First-principles data

With r²SCAN+rVV10, we obtain for magnesium zinc telluride (Mg2ZnTe3) (Imm2) a unit cell volume (12 atoms) of 379.0 Å³ and a volume per atom of 31.58 Å³. Calculations on FeAs2 (Pnnm) with hybrid DFT (HSE06) yield a unit cell volume (6 atoms) of 88.33 Å³. With PET-OMat-S (machine-learned potential), we obtain for the Ca-Ag-La-Ga compound CaAgLaGa (F-43m) a unit cell volume of 423.4 Å³ and a number of atoms in the cell of 16. Calculations on Na3TaI2F6 (P-3) with DFT (r2SCAN) yield a unit cell volume (12 atoms) of 258.2 Å³ and a volume per atom of 21.52 Å³. With DFT (r2SCAN), we obtain for NbMoMn4InSn (P4/mmm) a unit cell volume of 131.3 Å³ and a number of atoms in the cell of 8. With PET-OMAD-S (machine-learned potential), we obtain for Ta4AlW5 (P4/mmm) a unit cell volume (Z = 1) of 162.6 Å³. Calculations on barium strontium iridium oxide (BaSrIr2O6) (P3m1) with MACE-MPA-0 (machine-learned potential) yield a unit cell volume of 147.3 Å³, a number of atoms in the cell of 10 and a volume per atom of 14.73 Å³. With r²SCAN+U, we obtain for cesium cobalt chloride (Cs3CoCl5) (I4/mcm) a unit cell volume (Z = 4) of 1250 Å³.